Calculated properties

Calculations on KSnN (P63mc) with DFT-HSE06 yield a computed least direct gap of 2.15 eV. With VASP (PBEsol), we obtain for as-grown diamond (C) with 10^17.4 cm⁻³ Be doping (growth temperature 1100 °C) a supersaturation of 3.26 eV.